DFT results

crystal & space group & functional & remark & total spin moment [μB/formula unit] \\
\hline
orthorhombic HgZnBeTe3 & Pmn21, No. 31 & r2SCAN+rVV10 & - & 0.00 \\
tetragonal CaAuMnSi2 & I-4m2, No. 119 & optB88-vdW & another spin order may be lower & 3.26 \\
orthorhombic AgSbS & Pnma, No. 62 & r2SCAN+rVV10 & - & 0.00 \\
delafossite AgRhO2 & - & r2SCAN+rVV10 & - & 0.00 \\